Calculated properties

Crystal	Symmetry	System	Functional	Result
HfMo2PtS8	C2/m	-	DFT (r2SCAN)	lowest optical phonon frequency at Γ (imaginary shown as negative) -63.83 cm⁻¹
Ca2CdO3	Immm	-	r2SCAN+D3(BJ)-ATM	lowest optical phonon frequency at Γ (imaginary shown as negative) -194.3 cm⁻¹; ⟨ε_∞⟩ 4.362; mean long-wavelength refractive index 2.089
Cl6HfHg	R-3	[0001] axis strained uniaxially by +1.5%	DFT-PBEsol	lowest optical phonon frequency at Γ (imaginary shown as negative) 41.64 cm⁻¹; ⟨ε_∞⟩ 4.623; mean long-wavelength refractive index 2.150; refractive index difference n_e − n_o 0.087
Ag2BaCdZn	F222	-	hybrid DFT (HSE06)	lowest optical phonon frequency at Γ (imaginary shown as negative) 49.15 cm⁻¹
Ni5PtSn2	I4/mmm	-	SevenNet-l3i5 (machine-learned potential)	lowest optical phonon frequency at Γ (imaginary shown as negative) 53.24 cm⁻¹
CaMgSe2	P4/mmm	-	DFT-PBEsol	lowest optical phonon frequency at Γ (imaginary shown as negative) 70.04 cm⁻¹; ⟨ε_∞⟩ 6.593; mean long-wavelength refractive index 2.568
AsGa5PSb3	R3m	biaxially strained by -1.6% in the (10-10) plane	DFT-PBEsol	lowest optical phonon frequency at Γ (imaginary shown as negative) 33.43 cm⁻¹
RbAgPbF6	P312	on the lattice of CsAgPbF6	DFT-PBEsol	lowest optical phonon frequency at Γ (imaginary shown as negative) 42.22 cm⁻¹
PdSi2	I4/mcm	on the lattice of CoSi2	hybrid DFT (HSE06)	lowest optical phonon frequency at Γ (imaginary shown as negative) -69.71 cm⁻¹
cubic barium disilicide	-	+2% (111) biaxial strain, out-of-plane dimension fixed	SG4	lowest optical phonon frequency at Γ (imaginary shown as negative) 53.21 cm⁻¹
CoCuPdPt	F-43m	-	DFT-PBEsol	lowest optical phonon frequency at Γ (imaginary shown as negative) 135.6 cm⁻¹
SbSc2Se	P4/mmm	-	hybrid DFT (HSE06)	lowest optical phonon frequency at Γ (imaginary shown as negative) 64.35 cm⁻¹
Rh2O3(II)-type indium(III) oxide	-	[010] axis strained uniaxially by -0.75%	DFT-PBEsol	lowest optical phonon frequency at Γ (imaginary shown as negative) 91.76 cm⁻¹
LiC2HO2	P-1	-	DFT-PBEsol	lowest optical phonon frequency at Γ (imaginary shown as negative) 101.2 cm⁻¹; ⟨ε_∞⟩ 2.786; mean long-wavelength refractive index 1.669
Ir2YZn	R3m	same cell size and shape as YCo2Zn	PET-OMat-S (machine-learned potential)	lowest optical phonon frequency at Γ (imaginary shown as negative) 98.32 cm⁻¹
Ta2Se3	P21/m	-1% biaxial strain in the (010) plane	DFT (r2SCAN)	lowest optical phonon frequency at Γ (imaginary shown as negative) 70.85 cm⁻¹
2H-cuprous aluminate	P63/mmc	+1.6% (10-10) biaxial strain, out-of-plane dimension fixed	HSEsol	lowest optical phonon frequency at Γ (imaginary shown as negative) 80.11 cm⁻¹
WCo3Si4	R3	-	PET-OMat-S (machine-learned potential)	lowest optical phonon frequency at Γ (imaginary shown as negative) 122.4 cm⁻¹
C3Lu2W2	C2/m	-	SevenNet-l3i5 (machine-learned potential)	lowest optical phonon frequency at Γ (imaginary shown as negative) 108.4 cm⁻¹
ordered Si0.3Ge0.7	R3m	biaxially strained by +1% in the (0001) plane	Tersoff (force field)	lowest optical phonon frequency at Γ (imaginary shown as negative) 63.48 cm⁻¹
chalcopyrite silver indium diselenide	-	-	hybrid DFT (HSE06)	lowest optical phonon frequency at Γ (imaginary shown as negative) 30.84 cm⁻¹
2H-silicon	-	-	DFT (LDA)	lowest optical phonon frequency at Γ (imaginary shown as negative) 94.25 cm⁻¹
Rh2RuTi3	P4/mmm	-	DFT (r2SCAN)	lowest optical phonon frequency at Γ (imaginary shown as negative) 97.47 cm⁻¹
rubidium cadmium chloride	P63/mmc	biaxially strained by -0.75% in the (10-10) plane	hybrid DFT (HSE06)	lowest optical phonon frequency at Γ (imaginary shown as negative) -26.09 cm⁻¹